First-principles data

compound, space group, method, hole effective mass mh* harmonically averaged over directions [mₑ]
ZnHgSi2P4, "I-4, No. 82", DFT (LDA), 0.269
Ag2AuTlTiSe4, "P-42m, No. 111", mBEEF, 0.565
Rb2MgCl2Br2, "I4/mmm, No. 139", SCAN+rVV10, 1.831